Simulation summary

1. Ir2 La7 Sn2 (space group Imm2): r²SCAN density of states at the Fermi energy 0.95 per eV per atom
2. VRhPt2 (space group Ama2): r²SCAN density of states at the Fermi energy 0.76 per eV per atom
3. Fe1 P1 Ti2 (space group P21/m): r²SCAN density of states at the Fermi energy 0.56 per eV per atom
4. Fe1 P1 V1 (space group P21/m): r²SCAN density of states at the Fermi energy 0.31 per eV per atom
5. Ag5 Zn6 (space group Immm): r²SCAN density of states at the Fermi energy 0.25 per eV per atom
6. Ca1 Mg1 Zn1 (space group P21/c): r²SCAN density of states at the Fermi energy 0.59 per eV per atom
7. Co3 Sb4 Sc4 (space group Pm): r²SCAN density of states at the Fermi energy 0.31 per eV per atom
8. Fe4 Ga1 Mn1 (space group P-1): r²SCAN density of states at the Fermi energy 0.57 per eV per atom
9. LaRuRhSi2 (space group I-4m2): r²SCAN density of states at the Fermi energy 0.47 per eV per atom
10. In2 Mg1 Y3 (space group Cmmm): r²SCAN density of states at the Fermi energy 0.60 per eV per atom
11. Ba2 O6 Sr1 Ta1 (space group P21/c): r²SCAN density of states at the Fermi energy 0.42 per eV per atom
12. Al6 Am4 O12 Po1 (space group I-43m): r²SCAN density of states at the Fermi energy 0.026 per eV per atom